First-principles data

Mn₂Ga [I4/mmm] by r²SCAN => maximum local spin magnetic moment μ_spin within a sphere 3.68 μ_B
ordered Ti₃In₀.₅Ga₀.₅ [P-6m2], in the unit cell of Ti₆InBi by HSE06 => average DOS within approximately ±0.2 eV of the Fermi level 0.418 states/eV per atom
Y₆Bi₃As₂Te [C2/m] by r2SCAN+rVV10 => calculated band gap Eg 0.0 eV
Li₇V₂O₆F₃ [Cmcm] by r2SCAN+U => volume per atom 10 Å³ per atom
C₂₂H₃₈N₂O₆S₂ [P-1] by r2SCAN+rVV10 => a-axis hole mass mh,a 8.6 m0
BaSrYTaO6 [Pc] by r²SCAN => calculated Eg^dir 4.31 eV
zircon-type HfSiO₄, defect pair of substitutional titanium on the hafnium site and a hafnium vacancy defect by HSE06 (remark: the host may rearrange around Ti_Hf–v_Hf(+2)) => net spin magnetic moment ms at defect charge +2 2 μ_B
BaSrAlTaO₆ [P4/nmm] by r²SCAN => calculated Eg^dir 4.15 eV
C2/c Cu6Sn5(001) on Ibam SiS2(110) by r2SCAN+rVV10 (remark: this method failed a lab check: work of separation) => work of separation 0.26 J/m2
DyAg₅F₈ [I-4] by r2SCAN shifted to the HSE06 gap => n(0) 1.79, ion-clamped dielectric constant 3.19, real refractive index (589 nm) 1.82, birefringence in the long-wavelength limit 0.005, Δn(589 nm) 0.010, optical absorption edge at 1 μm⁻¹ (direct transitions only) 3.28 eV
Fe₃Rh [Immm] by r²SCAN => real part of the dielectric function at 633 nm -1.3, Im(ε) at 633 nm 22
NbRhIrZn [F-43m] by r²SCAN => distance between the nearest niobium and iridium atoms 2.68 Å, distance between the nearest niobium and rhodium atoms 2.68 Å, distance between the nearest rhodium and zinc atoms 2.68 Å
TlSnSbBr₆ [P4₂nm] by r2SCAN+rVV10 => distance between the nearest antimony and bromine atoms 2.78 Å, distance between the nearest tin and bromine atoms 2.90 Å, distance between the nearest thallium and bromine atoms 3.22 Å
MnFe₂ [Cmcm] by r²SCAN => formation energy from the elements 0.1 eV/atom
MgMnO₂ [P2₁/m] by r2SCAN+U shifted to the HSE06 gap => optical absorption edge at 1 μm⁻¹ (direct transitions only) 4.46 eV, calculated blueshift of the absorption onset from the bandgap 0.78 eV, optical absorption edge at 10 μm⁻¹ (direct transitions only) 5.15 eV, 589 nm absorption coefficient due to k-conserving transitions 0.00 per μm, theoretical maximum power conversion efficiency of a 0.5 μm thick solar cell from direct absorption 0.0 %
Sr₅Zn₄Ga [P4/mmm] by r²SCAN => width of the hyperbolic region 0.00 eV, interband ε2 averaged over 800–2500 nm 28
Na₅IO₄Cl₂ [Amm2] by r²SCAN => electron effective mass m* 3.40 m0
MnCo₂Sn [P4/mmm], neutral manganese vacancy defect, 32 atoms per supercell by r²SCAN => average DOS within approximately ±0.4 eV of the Fermi level 0.770 states/eV per atom, spin polarization around the Fermi energy -30.09 %, largest local magnetic moment (spin contribution) 3.583 μ_B
LaYCu₂O₂S₂ [P4mm] by r²SCAN => distance to the convex hull 29 meV/atom, cohesive energy Ec 5.67 eV/atom, ρ 5.84 g/cm3
Ti₄WC₄ [I4/m] by PBEsol => frequency of the lowest Γ-point optical mode (negative values denote imaginary frequencies) 157.7 cm-1
Cs2CeFe2O6 [R-3m] by r2SCAN+U => distance to the convex hull 253 meV/atom, ρ 4.76 g/cm3
A15 Cr₃Si, -3% (111) biaxial strain, out-of-plane dimension fixed by PBEsol => average DOS within approximately ±0.2 eV of the Fermi level 0.608 states/eV per atom, strain energy per atom 42.92 meV/atom, ⟨σ∥⟩ (tension positive) -22.21 GPa
TaNbI6Br2 [C2], +1.5% uniaxial strain along [010], other dimensions held by r2SCAN+D3(BJ) (remark: doubtful) => hole effective mass (harmonic mean over directions) 0.864 m0
C7H13CoN6 [P21/m] by r2SCAN+rVV10 => second-order elastic constant C46 -1.5 GPa